DFT (PBEsol) run on LaScO2S [P4mm] finished: lowest optical phonon at the zone centre (negative if imaginary) = 176.0 cm⁻¹, mean electronic relative permittivity = 5.159, mean lattice thermal conductivity at 300 K = 16.26 W/(m K), lattice thermal conductivity across the c axis at 300 K = 18.82 W/(m K), mean lattice thermal conductivity at 300 K with a single isotope of each element = 16.30 W/(m K), long-wavelength refractive index (mean over directions) = 2.271
r2SCAN+SOC run on Ba4Cu12Rb6Se13 [Im-3, No. 204] finished: valence split off energy = 0.098 eV, valence spin splitting = 0.00 meV, valence spin splitting coefficient α = 0.00 eV Å, conduction spin splitting = 0.00 meV, conduction spin splitting coefficient α = 0.00 eV Å